FeAsO<sub>4</sub> [Imma]; r2SCAN+U; Fe-projected ⟨ω<sub>ph</sub>⟩ 244 cm-1; As-projected ⟨ω<sub>ph</sub>⟩ 324 cm-1; O-projected ⟨ω<sub>ph</sub>⟩ 467 cm-1
Na<sub>5</sub>PuO<sub>6</sub> [C2/m]; r2SCAN; Na-projected ⟨ω<sub>ph</sub>⟩ 209 cm-1; Pu-projected ⟨ω<sub>ph</sub>⟩ 174 cm-1; O-projected ⟨ω<sub>ph</sub>⟩ 384 cm-1
TlTbP<sub>2</sub>Se<sub>6</sub> [P2<sub>1</sub>]; r2SCAN+rVV10; Tl-projected ⟨ω<sub>ph</sub>⟩ 43 cm-1; Tb-projected ⟨ω<sub>ph</sub>⟩ 97 cm-1; P-projected ⟨ω<sub>ph</sub>⟩ 379 cm-1; Se-projected ⟨ω<sub>ph</sub>⟩ 136 cm-1
RbZn<sub>4</sub>As<sub>3</sub> [P4/mmm]; r2SCAN; arithmetic mean of the phonon frequencies 123 cm-1; first-moment Debye temperature 235 K; largest phonon DOS gap 11 cm-1; zero-point vibrational energy 22.8 meV per atom; isochoric specific heat capacity (298 K) 0.337 J/g·K
YAl<sub>3</sub>O<sub>6</sub> [C2/c]; r2SCAN; Y-projected ⟨ω<sub>ph</sub>⟩ 189 cm-1; Al-projected ⟨ω<sub>ph</sub>⟩ 461 cm-1; O-projected ⟨ω<sub>ph</sub>⟩ 495 cm-1
Li<sub>3</sub>TaO<sub>4</sub> [C2/m]; r2SCAN; Li-projected ⟨ω<sub>ph</sub>⟩ 356 cm-1; Ta-projected ⟨ω<sub>ph</sub>⟩ 170 cm-1; O-projected ⟨ω<sub>ph</sub>⟩ 446 cm-1
La<sub>2</sub>NI<sub>3</sub> [C2/m]; r2SCAN+rVV10; La-projected ⟨ω<sub>ph</sub>⟩ 119 cm-1; N-projected ⟨ω<sub>ph</sub>⟩ 360 cm-1; I-projected ⟨ω<sub>ph</sub>⟩ 83 cm-1
K2IBr [R-3m]; r2SCAN+rVV10; K-projected ⟨ω<sub>ph</sub>⟩ 109 cm-1; I-projected ⟨ω<sub>ph</sub>⟩ 59 cm-1; Br-projected ⟨ω<sub>ph</sub>⟩ 74 cm-1
Ag<sub>6</sub>SiO<sub>4</sub>(SO<sub>4</sub>) [I4<sub>1</sub>/amd]; r2SCAN; arithmetic mean of the phonon frequencies 347 cm-1; first-moment Debye temperature 666 K; largest phonon DOS gap 195 cm-1; zero-point vibrational energy 64.6 meV per atom; isochoric specific heat capacity (298 K) 0.366 J/g·K